Computed values

At the PBEsol level, a slab model of the (110) surface of CdSnSb2 (cadmium tin antimonide) (about 14 Å thick, with P for the outermost Sb) shows an electron affinity (EA) of 4.44 eV.
According to r2SCAN+rVV10, C16H13BrO2S [P-1, triclinic] has an average C Bader charge of 0.02 e, an average H Bader charge of 0.06 e, an average O Bader charge of -1.24 e, an average S Bader charge of 1.38 e and an average Br Bader charge of -0.08 e.
At the r²SCAN level, GaAlO3 (gallium aluminum oxide) [Pna21, orthorhombic] shows a calculated E_g (nonpolar reference) of 3.71 eV.
At the r²SCAN level, Y6Al3O [Cmc21] shows an E_form of -0.86 eV/atom.